DFT results

According to hybrid DFT (HSE06), Ir2TiGa (Fm-3m) has a volume of the unit cell of 228.7 Å³, a number of formula units Z of 4 and a volume per atom of 14.29 Å³.
At the DFT (r2SCAN) level, hexagonal MgHfNi (#189) shows a unit cell volume (Z = 3) of 151.1 Å³.
According to DFT-PBE, trigonal Co₁₀NiAg (#156) has a unit-cell volume (Z = 1) of 138.1 Å³.
At the DFT-PBE level, Ir2GaBi (P-6m2) shows a unit cell volume (4 atoms) of 77.53 Å³.